yttrium scandium gold germanide YScAu2Ge2 in P3m1 by r²SCAN => conventional cell volume 118.6 Å³, number of formula units Z 1
C16H18N2O in P-1 by r2SCAN+rVV10 => conventional cell volume (74 atoms) 657.9 Å³
W2Mo intermetallic in P-3m1 by PET-MAD-S 1.6 (machine-learned potential) => conventional cell volume 47.59 Å³, number of atoms in the cell 3
BaSrAgBi intermetallic in F-43m by r2SCAN+rVV10 => conventional cell volume (Z = 4) 545.4 Å³
TiNiCu2 intermetallic in P4/nmm by MS1 => conventional cell volume 98.67 Å³, number of atoms in the cell 8, volume per atom 12.33 Å³
V5MnRu6 intermetallic in Cmmm by r²SCAN => conventional cell volume (Z = 2) 322.1 Å³, volume per atom 13.42 Å³
lithium strontium tantalum oxide LiSrTaO4 in P4/nmm by r²SCAN => conventional cell volume 177.8 Å³, number of formula units Z 2, volume per atom 12.70 Å³
Sr3AsSb in Pmmn by HSE06 => conventional cell volume 356.7 Å³, number of formula units Z 2